Calculated properties

AlGaMg (P-6m2) by r²SCAN → interband contribution to ε2 at 3 eV 11, interband contribution to ε2 at 5 eV 2.0
Sc2PBi (R-3m), (11-20) surface, 9.5 Å film by r²SCAN → γ_surf 1.21 J/m^2